Computed values

NbNi2Se3 [P21/m]; r2SCAN+rVV10; E_above_hull 19 meV/atom; E_coh per atom 4.74 eV per atom; DOS at the Fermi level 0.59 per eV per atom; unenhanced Sommerfeld coefficient γ 8.34 mJ/(mol K²); ρ_calc 6.45 g/cc
Zn2NiAc [Cmcm]; r2SCAN+DMFT at 600 K with a fixed double counting; magnetic-ion contribution to the states at the poorer edge of the DMFT gap (0 if there is no gap or a wide band sets it) 0.00 %; electronic heat capacity coefficient by DMFT 4.64 mJ/(mol K²)
Mo2VHfN4 [P3m1], -1% biaxial strain in the (0001) plane; PBEsol+DMFT; Sommerfeld coefficient 15.024 mJ/(mol K²)
Pt9Fe2Ti [P4/mmm]; DFT-r2SCAN; E_above_hull 0.0 meV/atom; E_coh per atom 5.95 eV per atom; DOS at the Fermi level 0.60 per eV per atom; unenhanced Sommerfeld coefficient γ 17.0 mJ/(mol K²); ρ_calc 17.93 g/cc; ΔEf with SOC -0.500 eV per atom
Ga4MnY [Pmma]; DFT-r2SCAN; E_above_hull 100 meV/atom; E_coh per atom 3.50 eV per atom; DOS at the Fermi level 0.35 per eV per atom; unenhanced Sommerfeld coefficient γ 4.98 mJ/(mol K²); ρ_calc 6.63 g/cc
IrCrTe [Cmcm], at 6 GPa; PBEsol+DMFT; Sommerfeld coefficient 3.471 mJ/(mol K²)
Ga4Ru5Mn [P4/mmm]; DFT-r2SCAN; E_above_hull 30 meV/atom; E_coh per atom 4.91 eV per atom; DOS at the Fermi level 0.64 per eV per atom; unenhanced Sommerfeld coefficient γ 15.1 mJ/(mol K²); ρ_calc 10.37 g/cc
CuAu-I ordered InGaAs2 [P-4m2]; r2SCAN+rVV10, harmonic; r2SCAN+rVV10 maximum phonon frequency ω_max 265 cm-1; phonon entropy at 298 K from r²SCAN with van der Waals corrections 141.6 J/(mol K); largest imaginary phonon frequency from dispersion-corrected r2SCAN (given as negative, 0 if none) 0 cm-1; 1D u_rms(In) at 0 K (r2SCAN) 0.0407 angstrom; r²SCAN average force constant of indium 144 N/m; 1D u_rms(In) at 298 K (r2SCAN+rVV10) 0.1044 angstrom
Cs10Si4Te3 [R3m]; r2SCAN+rVV10, harmonic; upper-to-lower edge frequency ratio of the lowest phonon band gap (r2SCAN, 1 if no gap) 1.26; vibrational zero-point energy at the r²SCAN level 18.2 meV/atom; vibrational entropy S_vib at 298 K (r2SCAN) 908 J/(mol K)
AlBa4P4 [P42/nmc]; r2SCAN+rVV10; E_above_hull 94 meV/atom; E_coh per atom 4.14 eV per atom; DOS at the Fermi level 0.78 per eV per atom; unenhanced Sommerfeld coefficient γ 16.65 mJ/(mol K²); ρ_calc 4.12 g/cc
Hg2Ho [P6/mmm]; DFT-r2SCAN; E_above_hull 17 meV/atom; DOS at the Fermi level 0.50 per eV per atom; unenhanced Sommerfeld coefficient γ 3.57 mJ/(mol K²); ρ_calc 13.42 g/cc; net magnetic moment excluding 4f moments 0.20 μB per formula unit; ΔEf with SOC -0.508 eV per atom
FeCo4Sc5 [P4/mmm]; PBEsol+DMFT; Sommerfeld coefficient 57.78 mJ/(mol K²)
GdB2C2 [P4/mbm]; r2SCAN, quasi-harmonic to first order, at constant pressure, with the electrons' part, if any; heat capacity at constant pressure at room temperature (r2SCAN) 72.5 J/(mol K)
AlGaBaO4 [C2]; DFT-r2SCAN; phonon contribution to the entropy (T = 50 K) 18.9 J/(mol K); phonon contribution to the entropy (T = 100 K) 51.1 J/(mol K); phonon contribution to the entropy (T = 200 K) 109.2 J/(mol K); phonon contribution to the entropy (T = 298 K) 156.1 J/(mol K); phonon contribution to the entropy (T = 600 K) 258.3 J/(mol K); phonon contribution to the entropy (T = 1000 K) 342.3 J/(mol K)
Mn2ZnGeO6 [R3]; r2SCAN+U; heat capacity at constant volume (50 K) 21 J/(mol K); heat capacity at constant volume (100 K) 66 J/(mol K); heat capacity at constant volume (200 K) 143 J/(mol K); heat capacity at constant volume (298 K) 187 J/(mol K); heat capacity at constant volume (600 K) 230 J/(mol K); heat capacity at constant volume (1000 K) 242 J/(mol K)
vanadium monotelluride (VTe) [P4/nmm]; r2SCAN+rVV10; phonon contribution to the entropy (T = 50 K) 10.0 J/(mol K); phonon contribution to the entropy (T = 100 K) 26.4 J/(mol K); phonon contribution to the entropy (T = 200 K) 52.4 J/(mol K); phonon contribution to the entropy (T = 298 K) 70.4 J/(mol K); phonon contribution to the entropy (T = 600 K) 104.0 J/(mol K); phonon contribution to the entropy (T = 1000 K) 129.2 J/(mol K)
Al9Mn3Si [P63/mmc]; DFT-r2SCAN; isobaric heat capacity at room temperature 292 J/(mol K); heat capacity per unit mass at room temperature 0.672 J/(g K); electronic contribution to the heat capacity 4 J/(mol K)
Bi3La4 [I-43d]; hybrid HSE06, quasi-harmonic to first order, at constant pressure, with the electrons' part, if any; HSE06 isobaric heat capacity at room temperature 177.1 J/(mol K)
WTa2 [Cmcm]; DFT-r2SCAN; E_above_hull 0.0 meV/atom; E_coh per atom 8.04 eV per atom; DOS at the Fermi level 0.82 per eV per atom; unenhanced Sommerfeld coefficient γ 5.76 mJ/(mol K²); ρ_calc 17.54 g/cc; ΔEf with SOC -0.075 eV per atom
Ag4Mg3 [I4/mmm]; DFT-r2SCAN; E_above_hull 61 meV/atom; E_coh per atom 2.50 eV per atom; DOS at the Fermi level 0.29 per eV per atom; unenhanced Sommerfeld coefficient γ 4.83 mJ/(mol K²); ρ_calc 6.56 g/cc
Mg3V2O8 [Cmce]; DFT-r2SCAN; phonon contribution to the entropy (T = 50 K) 5 J/(mol K); phonon contribution to the entropy (T = 100 K) 34 J/(mol K); phonon contribution to the entropy (T = 200 K) 120 J/(mol K); phonon contribution to the entropy (T = 298 K) 202 J/(mol K); phonon contribution to the entropy (T = 600 K) 387 J/(mol K); phonon contribution to the entropy (T = 1000 K) 542 J/(mol K)
HfNbAg [P4/nmm]; DFT-r2SCAN; E_above_hull 0.0 meV/atom; E_coh per atom 5.30 eV per atom; DOS at the Fermi level 0.78 per eV per atom; unenhanced Sommerfeld coefficient γ 5.52 mJ/(mol K²); ρ_calc 11.14 g/cc; ΔEf with SOC -0.076 eV per atom
Ni2RhPt3 [P4/mmm]; DFT-r2SCAN; E_above_hull 11 meV/atom; E_coh per atom 5.39 eV per atom; DOS at the Fermi level 0.99 per eV per atom; unenhanced Sommerfeld coefficient γ 13.98 mJ/(mol K²); ρ_calc 16.34 g/cc; ΔEf with SOC -0.088 eV per atom
ThTcAsN [P4/nmm]; DFT-r2SCAN; E_above_hull 0.0 meV/atom; E_coh per atom 6.19 eV per atom; DOS at the Fermi level 0.29 per eV per atom; unenhanced Sommerfeld coefficient γ 2.76 mJ/(mol K²); ρ_calc 9.48 g/cc; ΔEf with SOC -1.226 eV per atom